Simulation summary

AgIrY2 (Fm-3m) / DFT (r2SCAN) / cell volume V: 344.0 Å³ / number of formula units Z: 4 / volume per atom: 21.50 Å³
SnGaV2 (Cmmm) / DFT (r2SCAN) / cell volume V: 1208 Å³ / number of atoms in the cell: 64 / volume per atom: 18.87 Å³
B7N5P2 (R3m) / PET-OMat-S (machine-learned potential) / cell volume V (hexagonal axes): 311.7 Å³ / number of atoms in the cell: 42
HfLa3Rb3Te8 (R-3m) / r2SCAN+rVV10 / cell volume V (hexagonal axes, Z = 3): 1863 Å³
Al6N5As (R3) / r2SCAN0 / cell volume V (hexagonal axes): 424.3 Å³ / number of formula units Z: 3
HfBaN2 (P4/nmm) / DFT (r2SCAN) / cell volume V (8 atoms): 143.4 Å³ / volume per atom: 17.92 Å³
BiSn (Fm-3m) / DFT (r2SCAN) / cell volume V: 251.4 Å³ / number of atoms in the cell: 8 / volume per atom: 31.42 Å³
Pb2P2O5 (Immm) / DFT-PBEsol / cell volume V (Z = 2): 354.4 Å³
Au3RbSi (R3m) / DFT (LDA) / cell volume V (hexagonal axes, 15 atoms): 331.9 Å³
GeSi7 (R3) / DFT-PBEsol / cell volume V (hexagonal axes): 439.2 Å³ / number of atoms in the cell: 24
W2Al3 (I4/mmm) / PET-MAD-S 1.6 (machine-learned potential) / cell volume V: 152.2 Å³ / number of atoms in the cell: 10
FeLiK2O3 (Cmme) / PBE+U / cell volume V: 429.2 Å³ / number of formula units Z: 4
B2 ZrCo (Pm-3m) / AM05 / cell volume V (2 atoms): 30.78 Å³ / volume per atom: 15.39 Å³
rutile-type manganese(II) fluoride / DFT (r2SCAN) / cell volume V (6 atoms): 78.12 Å³
PdPt (R-3m) / PET-OMat-S (machine-learned potential) / cell volume V (hexagonal axes, Z = 6): 185.0 Å³
VGeP (I4mm) / hybrid DFT (HSE06) / cell volume V (6 atoms): 78.47 Å³